* monoclinic Ga₂O₃, In-Li pair (In_Ga–Li_Ga): DFT-HSE06 (remark: the host may rearrange around In_Ga–Li_Ga(+1); another spin is within 0.1 eV) net spin moment (charge +1) 1 μB
* 2H-MoS2 (P63/mmc), F on S's site next to Re on Mo's site: DFT-HSE06 net spin moment (charge +1) 1 μB, net spin moment (charge 0) 0 μB, net spin moment (charge -1) 1 μB
* O1 Zn1, F-Mg pair (F_O–Mg_Zn): DFT-HSE06 net spin moment (charge +1) 0 μB
* sphalerite (ZnS), S monovacancy: DFT-HSE06 net spin moment (charge +2) 0 μB, net spin moment (charge 0) 0 μB, net spin moment (charge -1) 1 μB, net spin moment (charge -2) 0 μB